Calculated properties

Calculations on ScCoIn2 (Cmcm) with DFT (r2SCAN) yield a 3d-projected local density of states at the Fermi level per eV per scandium atom of 0.49, a 3d-projected local density of states at the Fermi level per eV per cobalt atom of 0.35, a 5s-projected local density of states at the Fermi level per eV per indium atom of 0.026 and a 5p-projected local density of states at the Fermi level per eV per indium atom of 0.18.

With DFT (r2SCAN), we obtain for an O vacancy in θ-aluminum(III) oxide a metastable (2+/+) CTL above the VBM of 2.63 eV and a metastable (+/0) CTL above the VBM of 2.21 eV.

With DFT (r2SCAN), we obtain for Cu1 Rh1 Ti4 (P4/mmm, No. 123) an ε<sub>1</sub> at 633 nm of 0.05 and an imaginary permittivity ε″ at 633 nm of 32.

With DFT (r2SCAN), we obtain for Bi1 Ge1 Pd5 (P4/mmm, No. 123) an ε<sub>1</sub> at 633 nm of -7.2 and an imaginary permittivity ε″ at 633 nm of 22.